First-principles data

DFT (r2SCAN) gives Pd<sub>12</sub>P<sub>2</sub>H<sub>5</sub> [Pmm2, orthorhombic] a conventional cell volume of 223.1 Å³ and a number of formula units Z of 1.
DFT (r2SCAN) predicts that Pb<sub>2</sub>MgCa [P4/mmm, tetragonal] has a conventional cell volume of 109.6 Å³, a number of atoms in the cell of 4 and a volume per atom of 27.40 Å³.
DFT (r2SCAN) predicts that Ti<sub>3</sub>C [Cmmm, orthorhombic] has a conventional cell volume of 116.0 Å³ and a number of atoms in the cell of 8.
DFT (r2SCAN) gives lithium metathioborate (LiBS<sub>2</sub>) [I-42d, tetragonal] a conventional cell volume of 236.2 Å³ and a number of formula units Z of 4.
rVV10 gives tin(II) selenide (SnSe) [R-3m, rhombohedral] a conventional cell volume (hexagonal axes) of 360.5 Å³, a number of formula units Z of 6 and a volume per atom of 30.05 Å³.
PET-OMAD-S (machine-learned potential) predicts that Hf3TiN4 [P4/mmm] has a conventional cell volume of 87.42 Å³ and a number of atoms in the cell of 8.
r²SCAN+D3(BJ) gives H<sub>3</sub>CdSI<sub>3</sub> [P1, triclinic] a conventional cell volume of 232.5 Å³ and a number of atoms in the cell of 8.
DFT (PBEsol) predicts that InCu<sub>6</sub>Sb [P-6m2, hexagonal] has a conventional cell volume (8 atoms) of 111.2 Å³.